- zircon-type ScPO4 [I41/amd], Mg on Sc's site: r2SCAN with HSE06 band edges (remark: further charges may be stable) free-to-bound emission linewidth at 300 K (electron capture in charge state 0) 0.73 eV
- zinc-blende ZnSe [F-43m], Ta on Zn's site: HSE06 (remark: further charges may be stable) free-to-bound emission linewidth at 300 K (electron capture in charge state +2) 0.29 eV
- SrZr4(PO4)6 [R-3], interstitial Sr: r2SCAN with HSE06 band edges (remark: further charges may be stable) emission bandwidth at 300 K for hole capture by a center of charge +1 0.58 eV
- rhombohedral BiSc(BO₃)₂ [R3̄], substitutional nickel impurity at the scandium site (NiSc): r2SCAN with HSE06 band edges free-to-bound emission linewidth at 300 K (electron capture in charge state 0) 0.69 eV
- monoclinic BaPd(SO₄)₂ [C2/m], substitutional fluorine impurity at the oxygen site (FO), lattice site 4i, frac. coords [0.36, 0, 0.03]: r2SCAN with HSE06 band edges emission bandwidth at 300 K for hole capture by a center of charge 0 0.58 eV
- cubic PtIn₆Ge₂O₉ [Fm3̄m], substitutional antimony impurity at the germanium site (SbGe): r2SCAN with HSE06 band edges emission bandwidth at 300 K for hole capture by a center of charge -1 0.48 eV
- 15R-ZnS, zinc-on-sulfur antisite (ZnS), Wyck. 3a, frac. coords. 0 0 0.32: r2SCAN with HSE06 band edges (remark: further charges may be stable) free-to-bound emission linewidth at 300 K (electron capture in charge state +2) 0.45 eV
- GaN, substitutional magnesium impurity at the gallium site (MgGa): DD-RSH-CAM free-to-bound emission linewidth at 300 K (electron capture in charge state 0) 0.48 eV
- rock-salt SrSe [Fm-3m], Li on Sr's site: r2SCAN+rVV10 with HSE06 band edges (remark: further charges may be stable) free-to-bound emission linewidth at 300 K (electron capture in charge state 0) 0.36 eV
- SiS2 [P21/c], P on Si's site: r2SCAN+rVV10 with HSE06 band edges emission bandwidth at 300 K for hole capture by a center of charge 0 0.61 eV
- Rb2TbScTe4 [P2/m], Ce on Tb's site: r2SCAN+rVV10 with HSE06 band edges free-to-bound emission linewidth at 300 K (electron capture in charge state +1) 0.32 eV
- monoclinic Hf₂TiS₆ [C2/m], substitutional niobium impurity at the titanium site (NbTi): r2SCAN+rVV10 with HSE06 band edges emission bandwidth at 300 K for hole capture by a center of charge 0 0.32 eV
- ZnBeSe2 [I-42d], V on Zn's site: r2SCAN with HSE06 band edges free-to-bound emission linewidth at 300 K (electron capture in charge state +1) 0.34 eV
- orthorhombic BaTi₄O₉ [Pmmn], substitutional manganese impurity at the titanium site (MnTi), reduced coordinates (0.25, 0.63, 0.25), position 4e: HSE06 (remark: further charges may be stable) emission bandwidth at 300 K for hole capture by a center of charge -1 0.78 eV
- orthorhombic PbB₄O₇ [Pmn2₁], boron-site vacancy (VB), site multiplicity 4, Wyckoff letter b, coordinates 0.25, 0.82, 0.97: r2SCAN with HSE06 band edges (remark: further charges may be stable) free-to-bound emission linewidth at 300 K (electron capture in charge state -2) 0.75 eV
- tetragonal NaZnP [P4/nmm], phosphorus self-interstitial (Pᵢ): r2SCAN with HSE06 band edges emission bandwidth at 300 K for hole capture by a center of charge 0 0.44 eV
- pyrite-type ZnO₂, substitutional fluorine impurity at the oxygen site (FO): r2SCAN with HSE06 band edges (remark: further charges may be stable) free-to-bound emission linewidth at 300 K (electron capture in charge state 0) 0.59 eV
- monoclinic Ba₂MgSi₂O₇, barium-site vacancy (VBa): r2SCAN with HSE06 band edges (remark: further charges may be stable) free-to-bound emission linewidth at 300 K (electron capture in charge state -1) 0.76 eV
- P2O5 [Fdd2], N on O's site, site 16b at 0.07 0.36 0.47: r2SCAN with HSE06 band edges (remark: further charges may be stable) free-to-bound emission linewidth at 300 K (electron capture in charge state 0) 0.84 eV
- orthorhombic perovskite BaTiO₃, substitutional fluorine impurity at the oxygen site (FO), reduced coordinates (0.5, 0.24, 0.27), position 4e: HSE06 (remark: further charges may be stable; By its imaginary polar vibration the perfect crystal would distort at 0 K, and these numbers are for the undistorted form) emission bandwidth at 300 K for hole capture by a center of charge 0 0.60 eV
- monoclinic Ga₂O₃, substitutional gold impurity at the gallium site (AuGa), lattice site 4i, frac. coords [0.34, 0, 0.19]: HSE06 free-to-bound emission linewidth at 300 K (electron capture in charge state +1) 0.72 eV
- Sr3Ga3SbSi2O14 [P321], Mn on Ga's site: r2SCAN with HSE06 band edges (remark: further charges may be stable) free-to-bound emission linewidth at 300 K (electron capture in charge state +1) 0.83 eV
- 2H-WTe₂ [P6₃/mmc], tellurium-on-tungsten antisite (TeW): r2SCAN+rVV10 with HSE06 band edges emission bandwidth at 300 K for hole capture by a center of charge -1 0.27 eV
- rhombohedral Ba₆SnNb₄O₁₈ [R3̄m], hydrogen interstitial (Hᵢ): r2SCAN with HSE06 band edges emission bandwidth at 300 K for hole capture by a center of charge 0 0.54 eV